rhombohedral Pd3Se2 (R32, No. 155) by r2SCAN -> vibrational free energy at 50 K 26 meV atom⁻¹, vibrational free energy at 100 K 21 meV atom⁻¹, vibrational free energy at 200 K -1 meV atom⁻¹, vibrational free energy at 298 K -34 meV atom⁻¹, vibrational free energy at 600 K -180 meV atom⁻¹, vibrational free energy at 1000 K -432 meV atom⁻¹
monoclinic MnCoAsO6 (C2/c, No. 15) by r2SCAN+U -> vibrational free energy at 50 K 80 meV atom⁻¹, vibrational free energy at 100 K 79 meV atom⁻¹, vibrational free energy at 200 K 74 meV atom⁻¹, vibrational free energy at 298 K 63 meV atom⁻¹, vibrational free energy at 600 K -5 meV atom⁻¹, vibrational free energy at 1000 K -150 meV atom⁻¹
Ba2NiTe4O10Cl2 (P-1) by r2SCAN+U -> vibrational free energy at 50 K 53 meV atom⁻¹, vibrational free energy at 100 K 50 meV atom⁻¹, vibrational free energy at 200 K 35 meV atom⁻¹, vibrational free energy at 298 K 12 meV atom⁻¹, vibrational free energy at 600 K -99 meV atom⁻¹, vibrational free energy at 1000 K -302 meV atom⁻¹
orthorhombic Al3AcSrO7 (Cmm2, No. 35) by r2SCAN -> vibrational free energy at 50 K 75 meV atom⁻¹, vibrational free energy at 100 K 74 meV atom⁻¹, vibrational free energy at 200 K 65 meV atom⁻¹, vibrational free energy at 298 K 49 meV atom⁻¹, vibrational free energy at 600 K -33 meV atom⁻¹, vibrational free energy at 1000 K -196 meV atom⁻¹
tetragonal CoCu2Sr2O2Se2 (I4/mmm, No. 139) by r2SCAN -> vibrational free energy at 50 K 32 meV atom⁻¹, vibrational free energy at 100 K 28 meV atom⁻¹, vibrational free energy at 200 K 7 meV atom⁻¹, vibrational free energy at 298 K -25 meV atom⁻¹, vibrational free energy at 600 K -163 meV atom⁻¹, vibrational free energy at 1000 K -406 meV atom⁻¹
Cs2KFeF6 (Fm-3m) by r2SCAN+U -> vibrational free energy at 50 K 36 meV atom⁻¹, vibrational free energy at 100 K 32 meV atom⁻¹, vibrational free energy at 200 K 12 meV atom⁻¹, vibrational free energy at 298 K -18 meV atom⁻¹, vibrational free energy at 600 K -152 meV atom⁻¹, vibrational free energy at 1000 K -388 meV atom⁻¹
Cu2MgSn3S8 (R-3m) by r2SCAN -> vibrational free energy at 50 K 38 meV atom⁻¹, vibrational free energy at 100 K 35 meV atom⁻¹, vibrational free energy at 200 K 19 meV atom⁻¹, vibrational free energy at 298 K -7 meV atom⁻¹, vibrational free energy at 600 K -128 meV atom⁻¹, vibrational free energy at 1000 K -348 meV atom⁻¹
rhombohedral BiYTe3 (R3m, No. 160) by r2SCAN+rVV10 -> vibrational free energy at 50 K 17 meV atom⁻¹, vibrational free energy at 100 K 9 meV atom⁻¹, vibrational free energy at 200 K -22 meV atom⁻¹, vibrational free energy at 298 K -65 meV atom⁻¹, vibrational free energy at 600 K -241 meV atom⁻¹, vibrational free energy at 1000 K -534 meV atom⁻¹
BaPtSbO6 (P312) by r2SCAN -> vibrational free energy at 50 K 64 meV atom⁻¹, vibrational free energy at 100 K 61 meV atom⁻¹, vibrational free energy at 200 K 50 meV atom⁻¹, vibrational free energy at 298 K 31 meV atom⁻¹, vibrational free energy at 600 K -64 meV atom⁻¹, vibrational free energy at 1000 K -245 meV atom⁻¹
tetragonal MoCrSiO6 (P42nm, No. 102) by r2SCAN+U -> vibrational free energy at 50 K 87 meV atom⁻¹, vibrational free energy at 100 K 86 meV atom⁻¹, vibrational free energy at 200 K 82 meV atom⁻¹, vibrational free energy at 298 K 72 meV atom⁻¹, vibrational free energy at 600 K 10 meV atom⁻¹, vibrational free energy at 1000 K -125 meV atom⁻¹
orthorhombic PdYAs (Pnma, No. 62) by r2SCAN -> vibrational free energy at 50 K 25 meV atom⁻¹, vibrational free energy at 100 K 20 meV atom⁻¹, vibrational free energy at 200 K -2 meV atom⁻¹, vibrational free energy at 298 K -36 meV atom⁻¹, vibrational free energy at 600 K -183 meV atom⁻¹, vibrational free energy at 1000 K -438 meV atom⁻¹
orthorhombic AlNaI4 (Pnma, No. 62) by r2SCAN+rVV10 -> vibrational free energy at 50 K 18 meV atom⁻¹, vibrational free energy at 100 K 8 meV atom⁻¹, vibrational free energy at 200 K -26 meV atom⁻¹, vibrational free energy at 298 K -72 meV atom⁻¹, vibrational free energy at 600 K -257 meV atom⁻¹, vibrational free energy at 1000 K -561 meV atom⁻¹